Computed values

With PBEsol, harmonic, at constant volume, we obtain for the Ca-Y-Co compound CaY2Co2 (R-3m) (element: Ca) an isochoric heat capacity at T = 298 K from harmonic lattice dynamics (DFT-PBEsol) of 119.0 J/(mol K). Calculations on PrCoO3 (R-3c) with PBEsol, harmonic, at constant volume yield an isochoric heat capacity at T = 298 K from harmonic lattice dynamics (DFT-PBEsol) of 99.5 J/(mol K). With PBEsol, harmonic, at constant volume, we obtain for the Pd-Cu-Sn compound PdCuSn2 (P-3m1) an isochoric heat capacity at T = 298 K from harmonic lattice dynamics (DFT-PBEsol) of 96.4 J/(mol K). Calculations on Cu2MgS2 (P-3m1) with PBEsol, harmonic, at constant volume yield an isochoric heat capacity at T = 298 K from harmonic lattice dynamics (DFT-PBEsol) of 116.0 J/(mol K).